formula  symmetry  case  method  remark  result
chalcopyrite BeSiN2  I-42d  holes  HSE06 + SOC  -  thermopower S with 1e+18 carriers/cm³ at 600 K 786 μV K⁻¹; thermopower S with 1e+19 carriers/cm³ at 600 K 588 μV K⁻¹; thermopower S with 1e+20 carriers/cm³ at 600 K 390 μV K⁻¹; thermopower S with 1e+21 carriers/cm³ at 600 K 198 μV K⁻¹
Ni(001) on BaWO4(101) (scheelite structure)  -  -  r²SCAN+rVV10  this method failed a lab check: a work of adhesion's change between two substrates  interfacial work of separation 0.79 J/m2; work of adhesion (capped at twice the metal surface energy) 0.79 J/m2; contact angle (CA) 137 °
Bi$_{2}$GeO$_{5}$  #36  -3% biaxial strain in the (001) plane  r2SCAN meta-GGA  -  maximum distance from Ge to its first-shell neighbors 1.799 Å; lattice strain perpendicular to the (001) planes 1.806 %
1T-HfSe2  P-3m1  scheme: MBD-FI, parts: layers  HSE06+TS  -  HSE06+TS exfoliation energy 26.3 meV/Å²
Sc2VCo3  P63/mmc  -  r2SCAN meta-GGA  -  bulk modulus B$_{0}$ 131 GPa
Ta$_{5}$Ru$_{6}$Cu  #71  -  r2SCAN meta-GGA  -  computed electronic band gap 0.00 eV
V1.5Nb0.5B3  Cmcm  random alloy  r2SCAN meta-GGA  -  E$_{form}$ -0.81 eV per atom
Rh4Ir2In2BC  I4/mmm  on the lattice of Rh4Ni2In2BC  SCAN  -  average DOS within approximately ±0.2 eV of the Fermi level 0.456 states/eV per atom
praseodymium oxyselenide  #164  conduction electrons  r²SCAN + SOC  -  thermopower S with 1e+18 carriers/cm³ at 900 K -640 μV K⁻¹; thermopower S with 1e+19 carriers/cm³ at 900 K -442 μV K⁻¹; thermopower S with 1e+20 carriers/cm³ at 900 K -249 μV K⁻¹; thermopower S with 1e+21 carriers/cm³ at 900 K -94 μV K⁻¹
crystalline Hf$_{3}$Ti on amorphous HfSiO$_{4}$, interfacial oxygen 7 nm⁻²  -  -  r2SCAN meta-GGA  a learned potential made the glass; this method failed its lab check  effective work function (EWF) 3.715 eV
Au$_{3}$SbS$_{3}$  #161  $\mathrm{Cl_{S}}$ defect  r²SCAN with HSE06 band edges  -  ε(+/0) − E$_{v}$ 1.26 eV; donor ionization energy (+/0) 0.75 eV; acceptor ionization energy (0/-) 1.72 eV; E$_{c}$ − ε(0/-) 0.29 eV
Ca3PtAl3Ge2  P-62m  -  r2SCAN meta-GGA  -  total e–ph coupling constant 0.28; share of the total EPC constant due to the three lowest-frequency phonon branches 14 %; T$_{c}$ 0.00 K; anisotropic superconducting transition temperature 0.00 K; electronic heat capacity coefficient renormalised by electron-phonon coupling 7.9 mJ/(K² mol of formula units); total density of states at E$_{F}$ (spin up + spin down) 0.29 per eV per atom
MgSi$_{5}$  #63  -  DFT (PBEsol)  -  volumetric mass density 2.25 g/cm3
C12H16ClN  P21  -  r²SCAN+rVV10  -  average Bader charge of N -1.10 e; average Bader charge of Cl -0.76 e
BaSb2B2O7  R32  -  r2SCAN meta-GGA  -  shear modulus G 36.1 GPa; Young modulus 94.4 GPa; Poisson's ratio ν 0.31; volumetric mass density 5.16 g/cm3; hydrostatic bulk modulus 77.1 GPa; universal anisotropy factor A$_{U}$ 1.4
BaLaCuTe$_{2}$S  #63  -  r²SCAN+rVV10  -  first-order pressure coefficient of the electronic gap -61.7 meV/GPa; computed ∂E$_{g}$/∂(ln V) 2.89 eV; computed logarithmic volume derivative of the minimum direct bandgap 1.18 eV; hydrostatic bulk modulus 46.8 GPa
C$_{11}$H$_{8}$Cl$_{2}$N$_{2}$OS  #2  -  r²SCAN+rVV10  -  electron density-of-states effective mass 9.2 m_e; N$_{c}$ at room temperature 7e+20 per cm³; gap to the next-higher conduction band 0.04 eV; hole effective mass m$_{h}$* 16 m_e; hole density-of-states effective mass 9.1 m_e; VB effective density of states at room temperature 6.9e+20 per cm³
cobalt disilicide  #140  on the lattice of CoGe2  r2SCAN meta-GGA  -  average nearest-neighbor distance 2.490 Å; average distance from the Si site to its 5 nearest neighbors 2.505 Å
WMo$_{2}$Se$_{2}$Te$_{4}$  #187  $\mathrm{Sb_{W}}$ defect, 1 in 4  DD-r²SCANH  -  computed gap between the highest occupied and lowest unoccupied levels 0.000 eV
CdHgZn2Se4  P1  neutral Cd-on-Hg antisite, 32-atom cell, from the pure elements  HSE06 hybrid DFT  doubtful: it includes the strain energy of another functional's geometry  E$_{form}$ -0.92 eV
Hg4Te3S  P-4m2  -  r²SCAN+rVV10  -  ε$_{1}$ at 633 nm 10; imaginary permittivity ε″ at 633 nm 10
CdInPSe  #160  -  DFT (PBEsol)  -  computed E$_{g}$ (direct) 0.446 eV
LaPd$_{4}$Sn$_{12}$  #204  -  r2SCAN meta-GGA  -  D(E$_{F}$) with spin-orbit interaction 0.46 per eV per atom
Na3YBi2S6  C2/m  -  r²SCAN shifted to the HSE06 gap + SOC  -  refractive index n (λ → ∞) 2.73; high-frequency dielectric constant 7.43; refractive index at 589 nm 3.14; static electronic birefringence 0.250; Δn(589 nm) 0.430; direct optical absorption onset E$_{onset}$ at 1 μm⁻¹ 2.41 eV
ZrTiFe  #74  -  r2SCAN meta-GGA  -  E$_{form}$ -0.11 eV per atom
ordered K$_{1.5}$Na$_{0.5}$BeF$_{4}$  #164  -  r2SCAN meta-GGA  -  main component V$_{zz}$ of the EFG tensor at Na -0.40 ×10²¹ V/m²; η$_{Q}$(Na) 0.00; magnitude of e²qQ/h at the Na site 0.995 MHz; highest nuclear quadrupole resonance frequency of sodium 0.497 MHz; main component V$_{zz}$ of the EFG tensor at Be -0.22 ×10²¹ V/m²; η$_{Q}$(Be) 0.00
Ca$_{3}$B$_{2}$N$_{4}$  #58  $\mathrm{Li_{Ca}}$ defect, site 4g at 0.25 0.24 0, in the growth that favours it most  r²SCAN with HSE06 band edges  further charges may be stable  defect formation energy at the valence band maximum (q = 0) 2.65 eV; defect formation energy at the valence band maximum (q = -1) 3.14 eV
Rb$_{3}$CeBr$_{6}$  #14  -  HSE06 hybrid DFT  -  computed lowest direct bandgap 4.85 eV
Sc$_{6}$NiP$_{2}$  #189  -  r2SCAN meta-GGA  -  E$_{form}$ -0.87 eV per atom
CaZn$_{2}$GaAl  #119  -  r2SCAN meta-GGA  -  mean atomic volume 18.8 A^3/atom
SrCu9Ge4  I4/mcm  -  r2SCAN meta-GGA  -  E$_{form}$ -0.17 eV per atom
CsLaHgI$_{6}$  #5  -  r²SCAN+rVV10  -  5p orbital population per Cs atom (occupied states) 6.0; occupied Cs 5p band center relative to the valence band maximum -7.31 eV; 5d orbital population per La atom (occupied states) 1.7; 4f orbital population per La atom (occupied states) 0.2; occupied La 4f band center relative to the valence band maximum -0.64 eV; 5d orbital population per Hg atom (occupied states) 10